DFT results

## Sc2Lu2C3 (I213, cubic), temperature: 600, bands: hse06, carriers: holes, doping: 19
AMSET without the carriers' screening of phonons (r²SCAN's bands fitted to HSE06's, with spin-orbit coupling) results
Seebeck coefficient with 10¹⁹ holes per cm³ at 600 K by AMSET: 305 μV/K
peak power factor with holes at 600 K by AMSET: 26.3 μW/(cm K²)
peak power factor with holes at 600 K by AMSET along the best axis: 26.3 μW/(cm K²)
ratio of the best axis's peak power factor with holes at 600 K by AMSET to the worst axis's at that doping: 1.0
peak figure of merit with holes at 600 K for an assumed lattice: 0.75

## PbCsSb (P3m1, trigonal), temperature: 600, bands: hse06, carriers: holes, doping: 19
AMSET without the carriers' screening of phonons (r²SCAN's bands fitted to HSE06's, with spin-orbit coupling) results
Seebeck coefficient with 10¹⁹ holes per cm³ at 600 K by AMSET: 231 μV/K